| formula | symmetry | case | method | remark | result |
|---|---|---|---|---|---|
| SnSrF$_{6}$ | Fm$\bar{3}$m | substitutional Al on the Sn site (Al$_{\mathrm{Sn}}$) | r2SCAN with HSE06 band edges | further charges may be stable | luminescence band width at room temperature for capture of an electron by the defect with charge 0 1.02 eV |
| Na$_{2}$SiO$_{3}$ | Cmc2$_{1}$ | temp. 600 K | DFT-r2SCAN | - | 100 × F$_{cubic}$/F$_{harmonic}$ at classical thermal displacements 22; four-phonon share of heat-carrying phonon scattering in per cent 20; coherence contribution to lattice thermal conductivity in percent 21 |
| EuPS$_{3}$ | P2$_{1}$/c | - | r2SCAN and HSE06 | - | position of the strongest infrared absorption band 569 cm-1; highest infrared intensity among the vibrational modes 358 km/mol; ΣI_IR 1298 km/mol; highest polar LO phonon frequency 617 cm-1 |
| R-3m CdCN2(01-12) on Pmc21 AlGaN2(100) [wurtzite (11-20)] | - | - | r2SCAN+rVV10 | - | work of separation 1.36 J/m^2; minimum interfacial distance 1.89 Å; interfacial dipole -0.695 eV |